Calculated properties

We ran spin-polarised G₀W₀@r2SCAN (with PBE+U's spin-orbit coupling added) on CdNi2O3 (P-3m1, trigonal) (start: r²SCAN) and found that its E_g (r²SCAN+G₀W₀+SOC) is 1.98 eV, its CBM spin splitting (G0W0+SOC, r²SCAN starting point) is 0.00 eV and its position of the lowest empty d state relative to the CBM from r²SCAN-based G₀W₀ with spin-orbit coupling is 1.33 eV.